crystal; symmetry; functional; result
LiPd2Sb; Fm-3m; DFT (PBE); unit cell volume (16 atoms) 258.3 Å³
AlTaO4; Pbcn; DFT (r2SCAN); "unit cell volume 240.2 Å³; number of atoms in the cell 24"
C16H12; P21/c; r2SCAN+rVV10; unit cell volume (Z = 2) 521.9 Å³
Re3Ru; Imm2; SevenNet-0 (machine-learned potential); "unit cell volume 118.2 Å³; number of formula units Z 2; volume per atom 14.77 Å³"
CaGa2; P63/mmc; PET-OMat-S (machine-learned potential); "unit cell volume 129.4 Å³; number of formula units Z 2; volume per atom 21.57 Å³"
In2Al3As3P2; R3m; hybrid DFT (HSE06); unit cell volume (hexagonal axes, 30 atoms) 719.8 Å³
BeIn6As4Se4; P-42m; r2SCAN+rVV10; "unit cell volume (15 atoms) 404.2 Å³; volume per atom 26.95 Å³"
Ba3Ca3InBiO2; P-4m2; DFT (PBE); "unit cell volume 285.8 Å³; number of atoms in the cell 10"
MoRh; P2/m; DFT (r2SCAN); unit cell volume (Z = 3) 86.85 Å³
Sr3PtSb2; Pnma; r2SCAN+rVV10; "unit cell volume 752.6 Å³; number of atoms in the cell 24"
Cu2In5Sn; P4mm; DFT (r2SCAN); unit cell volume (Z = 1) 175.9 Å³
Mg2NiS4; Imma; MACE-MPA-0 (machine-learned potential); unit cell volume (28 atoms) 552.9 Å³
TaVW; Imma; r2SCAN+rVV10; "unit cell volume 191.5 Å³; number of atoms in the cell 12"
La4Ti2N4TeS3; Amm2; hybrid DFT (HSE06); "unit cell volume 535.8 Å³; number of formula units Z 2; volume per atom 19.14 Å³"
Ga2Al2AsSb3; Pm; DFT (r2SCAN); "unit cell volume 219.6 Å³; number of formula units Z 1"
Au2Ga2SiO4; P1; DFT (r2SCAN); unit cell volume (Z = 8) 1034 Å³